Calculated properties

[r²SCAN] BaAgGa in No. 198: root mean square Fermi velocity = 3.51 10⁵ m/s, a-axis plasma frequency = 1.59 eV, b-axis plasma frequency = 1.59 eV, intraband plasma frequency for c-axis polarisation = 1.59 eV
[r²SCAN] Mg3Ni4Al2 in No. 164: root mean square Fermi velocity = 5.29 10⁵ m/s, a-axis plasma frequency = 5.03 eV, b-axis plasma frequency = 5.03 eV, intraband plasma frequency for c-axis polarisation = 3.35 eV
[r²SCAN] ReMnB2 in No. 38: root mean square Fermi velocity = 4.06 10⁵ m/s, a-axis plasma frequency = 4.01 eV, b-axis plasma frequency = 3.80 eV, intraband plasma frequency for c-axis polarisation = 3.89 eV
[r²SCAN] Cu5Te4 in Pmm2: root mean square Fermi velocity = 6.23 10⁵ m/s, a-axis plasma frequency = 4.94 eV, b-axis plasma frequency = 4.95 eV, intraband plasma frequency for c-axis polarisation = 0.92 eV